DFT results

1. TcO3F (space group P21/c): DFT-HSE06 electronic dielectric constant 3.38, refractive index (RI) 1.84, birefringence 0.186, below-gap reflectance 0.087, electronic polarizability volume 6.87 Å³ per formula unit
2. VMnAgCl6 (space group P-31c): r²SCAN+U average Bader volume of Ag 19.8 Å³, average Bader volume of Mn 11.3 Å³, average Bader volume of V 9.4 Å³, average Bader volume of Cl 27.6 Å³
3. Zn2Pd9Hf (space group P4/mmm), Fe_Pd (site 3 of 4), 1 in 18: DFT-r2SCAN ΔE_sub -0.1 eV
4. Bi4La3Sr (space group P2/c): r²SCAN+rVV10 bismuth 6p band centre (filled states only, Fermi level at zero) -1.14 eV
5. PdCo2Y2 (space group I4/mmm): DFT-PBEsol magnetic moment per atom 0.0 Bohr magnetons per atom
6. AlIn3Au2Ca2 (space group Cm): DFT-r2SCAN orbital-resolved DOS at EF for Ca 3d (eV⁻¹ per Ca atom) 0.31, orbital-resolved DOS at EF for Au 5d (eV⁻¹ per Au atom) 0.047, orbital-resolved DOS at EF for In 5s (eV⁻¹ per In atom) 0.039, orbital-resolved DOS at EF for In 5p (eV⁻¹ per In atom) 0.29, orbital-resolved DOS at EF for Al 3p (eV⁻¹ per Al atom) 0.25
7. C5H9N2O8Sm (space group C2221): DFT-HSE06 (remark: 4f levels left out) calculated band-gap energy 6.4 eV
8. Ba(ClO4)2·3H2O (space group P63/m), hole-type charge carriers: r²SCAN+SOC (remark: The holes are so heavy that they may hop rather than move in bands, which the calculation assumes) absolute Seebeck coefficient S(T = 300 K) at doping level N = 1e+18 cm⁻³ 781 μV K⁻¹, absolute Seebeck coefficient S(T = 300 K) at doping level N = 1e+19 cm⁻³ 583 μV K⁻¹, absolute Seebeck coefficient S(T = 300 K) at doping level N = 1e+20 cm⁻³ 384 μV K⁻¹, absolute Seebeck coefficient S(T = 300 K) at doping level N = 1e+21 cm⁻³ 187 μV K⁻¹
9. LaMgPd4Al2 (space group R-3m): DFT-r2SCAN formation energy from the elements -0.8 eV atom⁻¹
10. hexagonal Mg (0001)/hexagonal BN (0001) interface: r²SCAN+rVV10 shortest distance across the interface 3.90 Å, interface dipole Δ 0.466 eV
11. MoRb3O4 (space group Pmn21): r²SCAN+U+rVV10 calculated band-gap energy 1.3 eV
12. C8H20Cl4CuN2O4 (space group P21/c): r²SCAN+rVV10 ⟨q_Bader⟩(N) -1.13 e, ⟨q_Bader⟩(H) 0.24 e, ⟨q_Bader⟩(Cu) 1.00 e, ⟨q_Bader⟩(C) 0.49 e, ⟨q_Bader⟩(O) -1.25 e, ⟨q_Bader⟩(Cl) -0.65 e
13. Ba(BF4)F (space group Pmn21): DFT-r2SCAN powder d_eff 0.13 pm/V, maximum SHG coefficient d for parallel pump and harmonic polarizations 0.27 pm/V, Miller's ratio 0.089 pm/V
14. IrS2 (space group Pnma): HSE06+SOC thermopower S (undoped, T = 900 K) 101 μV K⁻¹
15. RuZn3Se8 (space group R-3): DFT-r2SCAN density 6.41 g cm⁻³, energy above the lowest-energy combination of other phases 135 meV atom⁻¹, E_coh 3.00 eV atom⁻¹
16. P63/mmc Tm(10-11) on Fm-3m CaF2(111): r²SCAN+rVV10 shortest distance across the interface 2.23 Å, interface dipole Δ 1.44 eV
17. Cs2LiGeBr5 (space group Cmc21): r²SCAN+rVV10 ⟨q_Bader⟩(Cs) 0.84 e, ⟨q_Bader⟩(Li) 0.90 e, ⟨q_Bader⟩(Ge) 1.01 e, ⟨q_Bader⟩(Br) -0.72 e
18. Sn2Ni3Sb (space group Cmcm), (1 0 0)-oriented surface, 11.8 Å film: DFT-r2SCAN DOS within ~0.2 eV of EF 0.599 states/eV per atom
19. PtLa3 (space group Pnma): DFT-r2SCAN K0 39 GPa
20. ordered crystalline ZnGaInO4, V_O^{×} (on the site with bonds of Ga 1.89, Ga 1.89, Zn 2.00, Zn 2.34 Å), neutral: DFT-r2SCAN (remark: this method missed its lab check) defect formation energy (reference: ½ O2, isolated molecule) 4.61 eV
21. Mn3Sr5O12F (space group P63/m): r²SCAN+U ab-plane effective electron mass 11 m_e, effective mass of electrons along the crystallographic c axis 5.9 m_e
22. AlNbO4 (space group C2/c), (010) surface, 5.0 Å film: r²SCAN+rVV10 surface energy γ 1.9 J/m^2
23. PtFeTaTi (space group F-43m): r²SCAN+rVV10 cell volume per atom 15 Å3/atom
24. orthorhombic Ag3PS4 (100)/cubic GaN (110) interface: r²SCAN+rVV10 with HSE06 band edges VBO (film − the substrate) -0.0601 eV, CBO (film − the substrate) -0.768 eV